First-principles data

Nb2VB4 [Immm]
functional: r2SCAN
volume: 9.9 Å³ per atom

orthorhombic CsLiCu2I4 [I222, orthorhombic]
functional: r²SCAN+rVV10
mean electron effective mass: 0.63 electron masses

Co4W2Si3Ge [Amm2]
functional: LDA
formation energy: -0.15 eV per atom

IrO2 [Pbcn]
functional: PBEsol
net magnetic moment: 0.00 μB per atom

hexagonal Mg3Rh3Ga2B [P-62m, hexagonal]
functional: r2SCAN
plasma frequency: 2.86 eV
rms Fermi velocity: 4.02 ×10⁵ m/s
resistivity times mean free path: 26.3 ×10⁻¹⁶ Ω m²
lowest plasma frequency: 2.48 eV
highest plasma frequency: 3.51 eV
resistivity times mean free path along best axis: 17.8 ×10⁻¹⁶ Ω m²

tetragonal K2CaCdBi2 [P-4m2, tetragonal]
functional: PET-OMat-S (machine-learned potential)
lowest optical phonon at the zone centre (negative if imaginary): 48.87 cm⁻¹
mean lattice thermal conductivity at 300 K: 0.850 W/(m K)
lattice thermal conductivity across the c axis at 300 K: 1.036 W/(m K)
lattice thermal conductivity along the c axis at 300 K: 0.478 W/(m K)
mean lattice thermal conductivity at 300 K with a single isotope of each element: 0.853 W/(m K)

orthorhombic Zr3Ni6P5 [Pmmn, orthorhombic]
functional: r2SCAN
resistivity times mean free path along worst axis: 31.0 ×10⁻¹⁶ Ω m²

Hg5In4Cl4 [C2/m]
functional: r²SCAN+rVV10
mean Bader charge (Hg): -0.13 e
mean Bader charge (In): 0.84 e
mean Bader charge (Cl): -0.68 e